First-principles data

r²SCAN with HSE06 band edges run on trigonal ordered In₀.₂₅Ga₀.₇₅N [P3m1], Ga(In) center, Δμ from equilibrium with the host's decomposition products (remark: Its formation energy is below zero at every Fermi level, so either the crystal takes up this defect in bulk, or a competing phase that would limit it isn't listed) finished: energy of defect formation with the Fermi level at the gap centre = -0.57 eV
r²SCAN with HSE06 band edges run on orthorhombic ordered Cd₀.₅Zn₀.₅S [Pmc2₁], Pr(Cd) center, defect formation energy minimized over growth conditions finished: energy of defect formation with the Fermi level at the gap centre = 0.78 eV
r²SCAN with HSE06 band edges run on tetragonal HgNa₂O₂ [I4/mmm], Mg(Na) center, defect formation energy minimized over growth conditions (remark: further charges may be stable) finished: energy of defect formation with the Fermi level at the gap centre = 0.66 eV
r²SCAN+rVV10 with HSE06 band edges run on cubic ordered InAs₀.₇₅P₀.₂₅ [P4̄3m], As(In) center, defect formation energy minimized over growth conditions finished: energy of defect formation with the Fermi level at the gap centre = 1.27 eV
r²SCAN with HSE06 band edges run on Pb5O4(SO4) [P21/c], Sr on Pb's site, site 4e at 0.14 0.59 0.38, in the growth that favours it most finished: energy of defect formation with the Fermi level at the gap centre = 1.03 eV
r²SCAN+rVV10 with HSE06 band edges run on orthorhombic Bi₂ZnBa₂ [Ibam], v(Bi) center, defect formation energy minimized over growth conditions (remark: further charges may be stable) finished: energy of defect formation with the Fermi level at the gap centre = 1.71 eV
r²SCAN+rVV10 with HSE06 band edges run on rhombohedral LaKS₂ [R3̄m], N(S) center, defect formation energy minimized over growth conditions finished: energy of defect formation with the Fermi level at the gap centre = 1.19 eV
r²SCAN+rVV10 with HSE06 band edges run on monoclinic ordered AgAlTe₀.₅Se₁.₅ [C2], Te(Se) center, Wyckoff 4c, x = 0.25, y = 0.27, z = 0.71, in the chemical potential limit that most favors the defect finished: energy of defect formation with the Fermi level at the gap centre = 0.01 eV
r²SCAN with HSE06 band edges run on monoclinic In₂HgCu₂S₅ [Cm], Mg(In) center, 2a position (0.79, 0, 0.81), optimal growth conditions for forming this defect finished: energy of defect formation with the Fermi level at the gap centre = 0.20 eV
r²SCAN with HSE06 band edges run on orthorhombic Y₂SrO₄ [Cmcm], Sr(Y) center, defect formation energy minimized over growth conditions (remark: further charges may be stable) finished: energy of defect formation with the Fermi level at the gap centre = 0.20 eV
r²SCAN+rVV10 with HSE06 band edges run on monoclinic AlCdAgTe₃ [Cm], Mg(Al) center, defect formation energy minimized over growth conditions (remark: further charges may be stable) finished: energy of defect formation with the Fermi level at the gap centre = -0.08 eV
r²SCAN with HSE06 band edges run on RbIn5S8 [C2/m], Sn on In's site, site 2d at 0 0.5 0.5, in the growth that favours it most (remark: further charges may be stable) finished: energy of defect formation with the Fermi level at the gap centre = -0.22 eV
r²SCAN+rVV10 with HSE06 band edges run on triclinic RbSb₂Po₄ [P1̄], v(Sb) center, Wyckoff 2i, x = 0.15, y = 0.2, z = 0.53, growth conditions giving the defect its lowest formation energy (remark: further charges may be stable) finished: energy of defect formation with the Fermi level at the gap centre = 0.40 eV
r²SCAN+rVV10 with HSE06 band edges run on monoclinic Sr₆SeS₅ [C2/m], N(S) center, 4h site at (0, 0.17, 0.5), under the most favorable growth conditions for the defect finished: energy of defect formation with the Fermi level at the gap centre = 1.41 eV
r²SCAN with HSE06 band edges run on wakefieldite (VYO₄), F(O) center, defect formation energy minimized over growth conditions (remark: further charges may be stable) finished: energy of defect formation with the Fermi level at the gap centre = -0.08 eV
r²SCAN with HSE06 band edges run on monoclinic TiCu₂Te₃ [C2/m], Tiᵢ center, defect formation energy minimized over growth conditions (remark: further charges may be stable) finished: energy of defect formation with the Fermi level at the gap centre = 1.01 eV
r²SCAN+rVV10 with HSE06 band edges run on K2ThSeS2 [C2/m], F on Se's site, in the growth that favours it most (remark: further charges may be stable) finished: energy of defect formation with the Fermi level at the gap centre = -0.12 eV
r²SCAN with HSE06 band edges run on triclinic TiCa₄N₄ [P1̄], Caᵢ center, defect formation energy minimized over growth conditions finished: energy of defect formation with the Fermi level at the gap centre = 1.85 eV
r²SCAN+rVV10 with HSE06 band edges run on cinnabar-type HgTe, La(Hg) center, defect formation energy minimized over growth conditions (remark: further charges may be stable) finished: energy of defect formation with the Fermi level at the gap centre = 1.13 eV
r²SCAN+rVV10 with HSE06 band edges run on smirnite (Bi₂O₅Te), v(O) center, 4a position (0, 0, 0.27), optimal growth conditions for forming this defect (remark: further charges may be stable) finished: energy of defect formation with the Fermi level at the gap centre = 0.13 eV
r²SCAN+rVV10 with HSE06 band edges run on anorpiment (As₂S₃), P(S) center, Wyckoff 2i, x = 0.31, y = 0.78, z = 0.62, growth conditions giving the defect its lowest formation energy finished: energy of defect formation with the Fermi level at the gap centre = 1.78 eV
r²SCAN+rVV10 with HSE06 band edges run on Cd3ZnTe4 [I-42m], Te on Zn's site, in the growth that favours it most (remark: further charges may be stable) finished: energy of defect formation with the Fermi level at the gap centre = 1.57 eV
r²SCAN+rVV10 with HSE06 band edges run on InSbS3 [Pnma], S on In's site, in the growth that favours it most finished: energy of defect formation with the Fermi level at the gap centre = 1.19 eV
r²SCAN with HSE06 band edges run on Cd2P6O17 [P21/c], C on O's site, site 2a at 0 0 0, in the growth that favours it most (remark: By its imaginary polar vibration the perfect crystal would distort at 0 K, and these numbers are for the undistorted form) finished: energy of defect formation with the Fermi level at the gap centre = 3.89 eV
r²SCAN with HSE06 band edges run on monoclinic GeIrSe [P2₁], F(Se) center, 2a position (0.34, 0.26, 0.94), optimal growth conditions for forming this defect finished: energy of defect formation with the Fermi level at the gap centre = 1.60 eV
r²SCAN with HSE06 band edges run on monoclinic Mo₅Bi₁₄O₃₆ [C2], v(Bi) center, Wyckoff 4c, x = 0.24, y = 0.0, z = 0.81, in the chemical potential limit that most favors the defect (remark: further charges may be stable) finished: energy of defect formation with the Fermi level at the gap centre = 2.32 eV
r²SCAN with HSE06 band edges run on triclinic CuAg₂AsO₄ [P1], Hᵢ center, defect formation energy minimized over growth conditions finished: energy of defect formation with the Fermi level at the gap centre = 0.82 eV
r²SCAN+rVV10 with HSE06 band edges run on monoclinic AuAgCl₄ [C2/c], Auᵢ center, Δμ from equilibrium with the host's decomposition products (remark: further charges may be stable) finished: energy of defect formation with the Fermi level at the gap centre = 0.94 eV
r²SCAN with HSE06 band edges run on monoclinic TiSrSiO₅ [C2/c], v(Sr) center, defect formation energy minimized over growth conditions (remark: further charges may be stable) finished: energy of defect formation with the Fermi level at the gap centre = 1.92 eV
r²SCAN with HSE06 band edges run on tetragonal BeAg₂SiSe₄ [I4̄], Be(Si) center, defect formation energy minimized over growth conditions (remark: further charges may be stable) finished: energy of defect formation with the Fermi level at the gap centre = 0.52 eV
r²SCAN with HSE06 band edges run on orthorhombic Sc₂KF₇ [Cmmm], v(F) center, site 8q at 0.19 0.14 0.5, in the growth that favours it most (remark: further charges may be stable) finished: energy of defect formation with the Fermi level at the gap centre = -2.41 eV
r²SCAN with HSE06 band edges run on tetragonal SnMgP₂ [I4̄2d], v(P) center, defect formation energy minimized over growth conditions finished: energy of defect formation with the Fermi level at the gap centre = 1.90 eV